With r²SCAN, we obtain for HgCd3O4 (mercury cadmium oxide) in Pmn21 a colour CIELAB (L*) of 46, a colour CIELAB (a*) of 1, a colour CIELAB (b*) of 2 and a colour CIELAB (C*) of 2.

With r²SCAN, we obtain for Y2Pt3ZnGa4 intermetallic in P-4m2 a colour CIELAB (L*) of 80, a colour CIELAB (a*) of 1, a colour CIELAB (b*) of 16 and a colour CIELAB (C*) of 16.

Calculations on AuSn2 intermetallic in I4/mcm with r²SCAN yield a colour CIELAB (L*) of 90, a colour CIELAB (a*) of 0.00, a colour CIELAB (b*) of -1 and a colour CIELAB (C*) of 1.

With r²SCAN, we obtain for Ru2FeGa intermetallic in Fm-3m a colour CIELAB (L*) of 82, a colour CIELAB (a*) of 3, a colour CIELAB (b*) of -2 and a colour CIELAB (C*) of 4.

Calculations on SrRhGeN in P4/nmm with r²SCAN yield a colour CIELAB (L*) of 69, a colour CIELAB (a*) of 2, a colour CIELAB (b*) of 9 and a colour CIELAB (C*) of 10.

Calculations on AgAu6Ga2 intermetallic in Amm2 with r²SCAN yield a colour CIELAB (L*) of 88, a colour CIELAB (a*) of -1, a colour CIELAB (b*) of 6 and a colour CIELAB (C*) of 6.

Calculations on Pd3Cu2Zn in P-3m1 with r²SCAN yield a colour CIELAB (L*) of 83, a colour CIELAB (a*) of -1, a colour CIELAB (b*) of 7 and a colour CIELAB (C*) of 7.

With r²SCAN, we obtain for CaScZn2 intermetallic in P4/mmm a colour CIELAB (L*) of 72, a colour CIELAB (a*) of -3, a colour CIELAB (b*) of -4 and a colour CIELAB (C*) of 5.

With r²SCAN, we obtain for PdPtAgIn intermetallic in F-43m a colour CIELAB (L*) of 80, a colour CIELAB (a*) of 0.00, a colour CIELAB (b*) of 8 and a colour CIELAB (C*) of 8.

With r²SCAN, we obtain for LuPtSn intermetallic in P-62m a colour CIELAB (L*) of 76, a colour CIELAB (a*) of 0.00, a colour CIELAB (b*) of 8 and a colour CIELAB (C*) of 8.

With r²SCAN, we obtain for LaAu2GaSi (lanthanum gold gallium silicide) in P4/nmm a colour CIELAB (L*) of 76, a colour CIELAB (a*) of -2, a colour CIELAB (b*) of 1 and a colour CIELAB (C*) of 2.

With r2SCAN+rVV10, we obtain for La4 S2 Se1 Sn1 in P2/m a colour CIELAB (L*) of 63, a colour CIELAB (a*) of 4, a colour CIELAB (b*) of 3 and a colour CIELAB (C*) of 5.

With r2SCAN+rVV10, we obtain for Ba3Au3As2 (barium gold arsenide) in Cmcm a colour CIELAB (L*) of 71, a colour CIELAB (a*) of -1, a colour CIELAB (b*) of 1 and a colour CIELAB (C*) of 2.

Calculations on Sc3ZrAs4 (scandium zirconium arsenide) in Cmmm with r²SCAN yield a colour CIELAB (L*) of 70, a colour CIELAB (a*) of -2, a colour CIELAB (b*) of -1 and a colour CIELAB (C*) of 3.

With r²SCAN, we obtain for Al1 H1 Pu1 Si1 in P-6m2 a colour CIELAB (L*) of 73, a colour CIELAB (a*) of -2, a colour CIELAB (b*) of -2 and a colour CIELAB (C*) of 3.

Calculations on Mg4Ni3Sn8 intermetallic in P-4m2 with r²SCAN yield a colour CIELAB (L*) of 86, a colour CIELAB (a*) of 0.00, a colour CIELAB (b*) of 3 and a colour CIELAB (C*) of 3.

With r²SCAN, we obtain for YZr3Zn4 in R-3m a colour CIELAB (L*) of 78, a colour CIELAB (a*) of 0.00, a colour CIELAB (b*) of 4 and a colour CIELAB (C*) of 4.

With r²SCAN, we obtain for NaLi3Ge2 (sodium lithium germanide) in Pnma a colour CIELAB (L*) of 69, a colour CIELAB (a*) of 7, a colour CIELAB (b*) of 24 and a colour CIELAB (C*) of 25.

Calculations on TmMgGa intermetallic in P-62m with r²SCAN yield a colour CIELAB (L*) of 83, a colour CIELAB (a*) of 0.00, a colour CIELAB (b*) of 2 and a colour CIELAB (C*) of 2.

Calculations on Ni2Ge in P4/nmm with r²SCAN yield a colour CIELAB (L*) of 81, a colour CIELAB (a*) of -3, a colour CIELAB (b*) of 10 and a colour CIELAB (C*) of 10.

Calculations on Co2Ni3Cu intermetallic in P4/mmm with r²SCAN yield a colour CIELAB (L*) of 85, a colour CIELAB (a*) of 1, a colour CIELAB (b*) of 3 and a colour CIELAB (C*) of 3.

Calculations on Cu3ZnTe4 in P-43m with r²SCAN yield a colour CIELAB (L*) of 49, a colour CIELAB (a*) of 48, a colour CIELAB (b*) of 8 and a colour CIELAB (C*) of 48.

With r²SCAN, we obtain for LaRu2Ga2C (lanthanum ruthenium gallium carbide) in P4/mmm a colour CIELAB (L*) of 74, a colour CIELAB (a*) of -2 and a colour CIELAB (b*) of 5.

With r²SCAN, we obtain for ZnGa4 intermetallic in Fmmm a colour CIELAB (L*) of 96, a colour CIELAB (a*) of 1, a colour CIELAB (b*) of -1 and a colour CIELAB (C*) of 2.